1. LaMnZn$_{2}$ [P4/mmm]: DFT-PBEsol (remark: another spin order may be lower) total magnetic moment per formula unit 3.24 μB
2. Na$_{5}$BrCl$_{4}$ [R-3m]: DFT-r2SCAN net magnetic moment 0.00 μB/formula unit
3. NiBe$_{16}$Si$_{16}$As$_{32}$ [P1]: DFT-r2SCAN total magnetic moment 0.00 μB per formula unit
4. Hg$_{5}$Te$_{4}$Se [R3m]: DFT-r2SCAN total spin moment 0.00 μB/formula unit